According to optB88-vdW, tetragonal Ru-Co-Pt-Ag compound Ru2CoPt4Ag (P4/mmm, tetragonal) (remark: another spin order may be lower) has a net moment of 4.29 μB per formula unit.

At the r2SCAN level, cubic K-Th-Pt compound KThPt4 (F-43m, cubic) shows a net moment of 0.00 μB per formula unit.

At the PBEsol level, LaFe12 (I4/mmm) shows a net moment of 23.69 μB per formula unit.

At the r2SCAN level, rhombohedral Al4C3 shows a net moment of 0.00 μB per formula unit.

According to r2SCAN+rVV10, hexagonal AgTa3S6 (silver tantalum sulfide) (P63/mcm, hexagonal) has a net moment of 0.00 μB per formula unit.

At the revTPSS level, C15 Co2Nb shows a net moment of 0.5 μB per formula unit.

At the r2SCAN level, trigonal TaCo2B2 (tantalum cobalt boride) (P31, trigonal) shows a net moment of 0.00 μB per formula unit.

At the PBEsol+SOC level, CoNi5 (P-62m) shows a net moment of 4.83 μB per formula unit.

At the r2SCAN level, Na3Pb2US6 (C2/m) shows a net moment of 0.00 μB per formula unit.

According to r2SCAN, tetragonal LiFeNi2Sb2 (lithium iron nickel antimonide) (I-42d, tetragonal) has a net moment of 3.1 μB per formula unit.

At the PBE+D3(BJ) level, trigonal TiMo2ReS8 (titanium molybdenum rhenium sulfide) (P3m1, trigonal) shows a net moment of 0.34 μB per formula unit.

At the r2SCAN level, rhombohedral La-Fe compound La2Fe7 (R-3m, rhombohedral) shows a net moment of 16.40 μB per formula unit.

According to r2SCAN, CeCo4B (P6/mmm) has a net moment of 3.25 μB per formula unit.

According to r2SCAN+U, monoclinic MgFe3O4 (magnesium iron oxide) (P2/m, monoclinic) has a net moment of 0.00 μB per formula unit.

At the r2SCAN level, cubic Mg-In compound MgIn (Pm-3m, cubic) shows a net moment of 0.00 μB per formula unit.

At the r2SCAN level, cubic V-W-Cr compound VWCr2 (Fm-3m, cubic) shows a net moment of 0.66 μB per formula unit.